Computed values

TASK gives Al<sub>2</sub>PNbO<sub>8</sub> [Cmmm] a CBM effective mass of 1.21 m₀.

r²SCAN+rVV10 gives RbPaBr5 [C2/c] a CBM effective mass of 14.00 m₀.

r²SCAN-L gives SrAg<sub>2</sub>Te<sub>2</sub> [C2/c] a CBM effective mass of 0.23 m₀.

r²SCAN gives Al<sub>2</sub>(CN<sub>2</sub>)<sub>3</sub> [R-3c] a CBM effective mass of 1.00 m₀.